With r2SCAN, we obtain for Ge2 Pd1 Sn3 Sr3 [P6̄2m, hexagonal] a magnitude of the Pd quadrupole coupling constant of 14.1 MHz, a highest nuclear quadrupole resonance frequency of palladium of 4.22 MHz, a V_zz(Sn) of -13.8 ×10²¹ V/m², a (V_xx − V_yy)/V_zz at the Sn site of 0.27, a V_zz(Ge) of -19.5 ×10²¹ V/m² and a (V_xx − V_yy)/V_zz at the Ge site of 0.00. Calculations on Li2HfWO6 [R-3] with PET-OMAD-S (machine-learned potential) yield a volume of 10.7 Å³ per atom. Calculations on BaPdCdGa [R3m] (-2% uniaxial strain along [0001]) with HSE06 (remark: without LO-TO splitting) yield a highest optical phonon frequency at Γ of 158 cm^-1. With r²SCAN+rVV10, we obtain for α-Hg₂MoO₄ a volume of 15.9 Å³ per atom.